crystal & symmetry & method & result \\
\hline
rhombohedral BrH$_{4}$K$_{5}$ & R$\bar{3}$m, no. 166 & r2SCAN+rVV10 & per-atom electron population of the occupied K(3p) states 6.0; mean energy of the filled potassium 3p states measured from the valence band edge -12.78 eV; per-atom electron population of the occupied H(1s) states 1.6; mean energy of the filled hydrogen 1s states measured from the valence band edge -0.24 eV; per-atom electron population of the occupied Br(4p) states 5.8; mean energy of the filled bromine 4p states measured from the valence band edge -1.71 eV \\
hexagonal CuPb$_{3}$Zr$_{5}$ & P6$_{3}$/mcm, no. 193 & r2SCAN & per-atom electron population of the occupied Pb(6p) states 3.0; normalized first moment of the occupied Pb 6p projected density of states about E$_{F}$ -2.52 eV \\
MgCoIn2 & Imm2 & r2SCAN & per-atom electron population of the occupied Co(3d) states 8.0; normalized first moment of the occupied Co 3d projected density of states about E$_{F}$ -1.71 eV; per-atom electron population of the occupied In(5s) states 1.2; normalized first moment of the occupied In 5s projected density of states about E$_{F}$ -5.71 eV; per-atom electron population of the occupied In(5p) states 2.4; normalized first moment of the occupied In 5p projected density of states about E$_{F}$ -3.01 eV \\
hexagonal Ba$_{4}$Bi$_{3}$Sn$_{9}$ & P6$_{3}$/mmc, no. 194 & r2SCAN & per-atom electron population of the occupied Bi(6s) states 1.9; normalized first moment of the occupied Bi 6s projected density of states about E$_{F}$ -10.78 eV; per-atom electron population of the occupied Bi(6p) states 3.5; normalized first moment of the occupied Bi 6p projected density of states about E$_{F}$ -2.36 eV \\
hexagonal Ge$_{2}$Ni$_{4}$Zr$_{3}$ & P$\bar{6}$2m, no. 189 & r2SCAN & per-atom electron population of the occupied Zr(4d) states 3.1; normalized first moment of the occupied Zr 4d projected density of states about E$_{F}$ -2.51 eV; per-atom electron population of the occupied Ni(3d) states 8.8; normalized first moment of the occupied Ni 3d projected density of states about E$_{F}$ -2.16 eV; per-atom electron population of the occupied Ge(4s) states 1.3; normalized first moment of the occupied Ge 4s projected density of states about E$_{F}$ -9.31 eV \\
monoclinic F$_{3}$InSn & Cm, no. 8 & r2SCAN+rVV10 & per-atom electron population of the occupied In(5s) states 1.6; mean energy of the filled indium 5s states measured from the valence band edge -2.50 eV; per-atom electron population of the occupied In(5p) states 0.7; mean energy of the filled indium 5p states measured from the valence band edge -4.09 eV; per-atom electron population of the occupied Sn(5s) states 1.6; mean energy of the filled tin 5s states measured from the valence band edge -4.98 eV \\
LaNb6Sn5 & R-3m & r2SCAN & per-atom electron population of the occupied Sn(5s) states 1.3; normalized first moment of the occupied Sn 5s projected density of states about E$_{F}$ -7.62 eV; per-atom electron population of the occupied Sn(5p) states 2.8; normalized first moment of the occupied Sn 5p projected density of states about E$_{F}$ -2.64 eV \\
triclinic Cl$_{8}$H$_{5}$N$_{6}$O$_{2}$P$_{5}$ & P$\bar{1}$, no. 2 & r2SCAN+rVV10 & per-atom electron population of the occupied P(3p) states 1.5; mean energy of the filled phosphorus 3p states measured from the valence band edge -5.83 eV; per-atom electron population of the occupied O(2p) states 4.9; mean energy of the filled oxygen 2p states measured from the valence band edge -2.46 eV; per-atom electron population of the occupied N(2p) states 4.4; mean energy of the filled nitrogen 2p states measured from the valence band edge -3.56 eV \\
hexagonal Cl$_{2}$Eu$_{7}$F$_{12}$ & P$\bar{6}$, no. 174 & r2SCAN & per-atom electron population of the occupied Eu(5d) states 0.7; mean energy of the filled europium 5d states measured from the valence band edge -7.92 eV; per-atom electron population of the occupied Eu(4f) states 7.0; mean energy of the filled europium 4f states measured from the valence band edge -0.24 eV; per-atom electron population of the occupied Cl(3p) states 5.4; mean energy of the filled chlorine 3p states measured from the valence band edge -6.46 eV \\
triclinic AgNiO$_{8}$S$_{2}$ & P$\bar{1}$, no. 2 & r2SCAN+U & per-atom electron population of the occupied O(2p) states 4.9; mean energy of the filled oxygen 2p states measured from the valence band edge -3.33 eV \\
triclinic C$_{10}$H$_{10}$HgI$_{2}$N$_{4}$ & P$\bar{1}$, no. 2 & r2SCAN+rVV10 & per-atom electron population of the occupied H(1s) states 0.7; mean energy of the filled hydrogen 1s states measured from the valence band edge -5.89 eV; per-atom electron population of the occupied I(5p) states 5.5; mean energy of the filled iodine 5p states measured from the valence band edge -0.91 eV \\
rhombohedral In$_{2}$Rh$_{3}$Sn$_{2}$ & R$\bar{3}$m, no. 166 & r2SCAN & per-atom electron population of the occupied Sn(5s) states 1.3; normalized first moment of the occupied Sn 5s projected density of states about E$_{F}$ -8.58 eV; per-atom electron population of the occupied Sn(5p) states 2.5; normalized first moment of the occupied Sn 5p projected density of states about E$_{F}$ -4.36 eV \\